MS-B86bl gives Cu3Ag3O2 in P1 (remark: doubtful: it includes the strain energy of another functional's geometry) a mixing energy relative to Ag3O and Cu3O in the P-31m structure of 20.64 meV atom⁻¹.